Computed values

Task: estimate the r2SCAN result for LiScSiO4 [Pnma].
Answer: calculated aV (lowest direct gap) -3.09 eV and bulk modulus B 113 GPa
As measured, it has a bulk modulus of 118 GPa (olivine, single crystal, 300 K, isothermal, K' fixed at 4, high-pressure X-ray diffraction).